First-principles data

Tl<sub>2</sub>HgBr<sub>4</sub> (C2/m) by hybrid DFT (HSE06) -> unit cell volume (14 atoms) 523.6 Å³, volume per atom 37.40 Å³
MoVSn2Se8 (P2/m) by rev-vdW-DF2 -> unit cell volume (Z = 1) 279.1 Å³, volume per atom 23.26 Å³
Rb<sub>2</sub>MnBr<sub>5</sub> (P4/mmm) by r²SCAN+U -> unit cell volume (8 atoms) 284.3 Å³
Sc<sub>4</sub>FeIn<sub>3</sub> (P4/mmm) by DFT (PBEsol) -> unit cell volume 158.4 Å³, number of formula units Z 1
SrIn2WTe6 (P1) by DFT (r2SCAN) -> unit cell volume 2877 Å³, number of atoms in the cell 80
ZrIr<sub>2</sub>Si<sub>2</sub> (I4/mmm) by DFT (r2SCAN) -> unit cell volume 155.2 Å³, number of atoms in the cell 10
rock-salt CsH (Fm-3m) by rSCAN -> unit cell volume (Z = 4) 257.6 Å³, volume per atom 32.20 Å³
ScFeCo<sub>4</sub> (F-43m) by DFT (r2SCAN) -> unit cell volume (24 atoms) 303.4 Å³
La<sub>3</sub>Fe<sub>2</sub>B<sub>2</sub>N<sub>3</sub> (I4/mmm) by PET-OMat-S (machine-learned potential) -> unit cell volume (Z = 2) 285.7 Å³
InTeCl (P3m1) by HSE06+D3 -> unit cell volume (3 atoms) 102.6 Å³
A-site-ordered perovskite Cu3DyMn4O12 by DFT (r2SCAN) -> unit cell volume 378.0 Å³, number of atoms in the cell 40
CuHg<sub>2</sub>GaS<sub>4</sub> (I-4) by DFT (r2SCAN) -> unit cell volume 351.7 Å³, number of formula units Z 2
AsNO (P3<sub>2</sub>) by DFT (r2SCAN) -> unit cell volume (Z = 3) 118.5 Å³
Al<sub>2</sub>NP (P3m1) by MACE-MPA-0 (machine-learned potential) -> unit cell volume 60.80 Å³, number of formula units Z 1
rock-salt protactinium carbide by r²SCAN+rVV10 -> unit cell volume 130.5 Å³, number of atoms in the cell 8, volume per atom 16.31 Å³
fcc Ca (Fm-3m) by PET-OMat-S (machine-learned potential) -> unit cell volume 168.2 Å³, number of atoms in the cell 4
Ta5Rh (P4/mmm) by DFT (PBEsol) -> unit cell volume (Z = 1) 101.6 Å³
In2NiAg (F-43m) by DFT (PBEsol) -> unit cell volume 280.2 Å³, number of atoms in the cell 16
Nb (Im-3m) by LAK -> unit cell volume 37.94 Å³, number of atoms in the cell 2
orthorhombic MnP (Pnma) by DFT (PBE) -> unit cell volume 96.50 Å³, number of formula units Z 4
ScNiBC (P4/nmm) by DFT (r2SCAN) -> unit cell volume 84.96 Å³, number of formula units Z 2
In<sub>2</sub>GaAlSb<sub>4</sub> (Pmm2) by DFT-LDA -> unit cell volume 246.3 Å³, number of atoms in the cell 8
CuGaC<sub>4</sub>P<sub>2</sub>N<sub>2</sub> (Cmm2) by DFT (r2SCAN) -> unit cell volume (20 atoms) 476.9 Å³, volume per atom 23.84 Å³
D022 TaAl3 (I4/mmm) by vdW-DF-C09 -> unit cell volume (Z = 2) 126.1 Å³